DFT results

Calculations on the C_i defect in Ge13Sb13Te32 (space group P1, No. 1) with r²SCAN+rVV10 yield an E_bind (single C interstitial) of -2.47 eV, a ΔV on adding one C atom of 24.6 Å3 and a change in total magnetic moment of the cell on adding one C atom of 0.00 μB.
With DFT (r2SCAN), we obtain for the C_i defect in Be3ZnO4 (space group I-42m, No. 121) an E_bind (single C interstitial) of -7.19 eV, a ΔV on adding one C atom of 12.0 Å3 and a change in total magnetic moment of the cell on adding one C atom of 2 μB.